DFT results

At the DFT (PBEsol) level, the nickel boride Ni<sub>3</sub>B<sub>2</sub> (space group Immm) shows a unit cell volume of 83.38 Å³, a number of formula units Z of 2 and a volume per atom of 8.338 Å³.
At the DFT (PBEsol) level, the zirconium sulfide Zr<sub>3</sub>S (space group Cmcm) shows a unit cell volume (16 atoms) of 301.3 Å³.
According to r2SCAN+rVV10, the beryllium gallium telluride BeGa<sub>2</sub>Te<sub>2</sub> (space group Cm) has a unit cell volume (Z = 32) of 4019 Å³.
At the DFT (PBE) level, the Mo-Co-Al compound MoCoAl<sub>10</sub> (space group R-3) shows a volume of the conventional unit cell (hexagonal axes, Z = 3) of 544.9 Å³ and a volume per atom of 15.14 Å³.
According to r2SCAN meta-GGA, the silver copper selenide AgCu<sub>2</sub>Se<sub>2</sub> (space group C2/c) has a cell volume V (Z = 4) of 390.0 Å³ and a volume per atom of 19.50 Å³.
At the MACE-MPA-0 (machine-learned potential) level, the lanthanum titanium boride LaTi<sub>2</sub>B<sub>2</sub> (space group Fmmm) shows a volume of the unit cell (20 atoms) of 338.3 Å³ and a volume per atom of 16.92 Å³.
At the MS-PBEl level, the Ca-Pt-Ga compound CaPtGa<sub>6</sub> (space group P4/mmm) shows a cell volume of 151.8 Å³ and a number of formula units Z of 1.
According to r2SCAN+rVV10, Ag1 Hf1 K1 Se1 Te2 (space group P2<sub>1</sub>/m) has a conventional cell volume of 339.2 Å³ and a number of atoms in the cell of 12.
At the DFT (PBE) level, the tantalum niobium vanadium nitride TaNbVN<sub>3</sub> (space group P3m1) shows a unit cell volume (6 atoms) of 61.44 Å³ and a volume per atom of 10.24 Å³.
According to r2SCAN meta-GGA, the Mn-Ga-Tl compound Mn<sub>4</sub>GaTl (space group Cmmm) has a unit-cell volume (12 atoms) of 156.4 Å³.
At the r2SCAN meta-GGA level, the Y-Ni-Pt compound YNiPt<sub>2</sub> (space group P4/mmm) shows a volume of the conventional unit cell (4 atoms) of 65.12 Å³ and a volume per atom of 16.28 Å³.
At the r2SCAN meta-GGA level, the magnesium zinc selenide MgZnSe<sub>2</sub> (space group I-42d) shows a unit-cell volume of 391.8 Å³, a number of formula units Z of 4 and a volume per atom of 24.49 Å³.
At the r2SCAN meta-GGA level, the copper indium gallium oxide CuInGaO<sub>4</sub> (space group R3m) shows a unit-cell volume (hexagonal axes, Z = 3) of 242.3 Å³.
At the MACE-MPA-0 (machine-learned potential) level, vacancy-ordered double perovskite Rb2PtCl6 (space group Fm-3m) shows a volume of the unit cell of 1113 Å³, a number of formula units Z of 4 and a volume per atom of 30.91 Å³.
According to PET-OMat-S (machine-learned potential), the V-W compound V<sub>4</sub>W (space group R-3m) has a volume of the conventional unit cell (hexagonal axes) of 209.7 Å³, a number of formula units Z of 3 and a volume per atom of 13.98 Å³.
At the PET-OMat-S (machine-learned potential) level, the rhenium manganese indium carbide Re<sub>3</sub>Mn<sub>3</sub>In<sub>2</sub>C<sub>2</sub> (space group P4mm) (remark: not the ground state) shows a unit cell volume (Z = 1) of 136.5 Å³ and a volume per atom of 13.65 Å³.
At the DFT (PBEsol) level, the Li-Ag-In-Bi compound Li<sub>4</sub>Ag<sub>2</sub>InBi (space group R3m) shows a unit cell volume (hexagonal axes) of 431.0 Å³ and a number of atoms in the cell of 24.
At the r2SCAN meta-GGA level, Y4Rh3Ag (space group P4/mmm) shows a cell volume V (8 atoms) of 167.4 Å³.
According to HSE06 hybrid DFT, the Ca-Rh-Pt compound Ca<sub>2</sub>RhPt<sub>3</sub> (space group R-3m) has a cell volume V (hexagonal axes, Z = 3) of 330.0 Å³ and a volume per atom of 18.34 Å³.
According to HSE12s, the Ca-Pt-Al compound CaPtAl (space group P-62m) has a cell volume V of 178.1 Å³, a number of formula units Z of 3 and a volume per atom of 19.79 Å³.
According to r2SCAN meta-GGA, MoMn3B4 (space group Pmn21) has a unit-cell volume of 145.4 Å³ and a number of atoms in the cell of 16.
According to rVV10, P1 S3 Zn1 (space group C2/m) has a unit cell volume (20 atoms) of 408.9 Å³ and a volume per atom of 20.44 Å³.
At the PET-OMat-S (machine-learned potential) level, simple cubic Sn shows a unit cell volume (1 atom) of 29.43 Å³.
At the DFT (PBE) level, GaInNAs (space group P3m1) shows a conventional cell volume of 78.97 Å³, a number of atoms in the cell of 4 and a volume per atom of 19.74 Å³.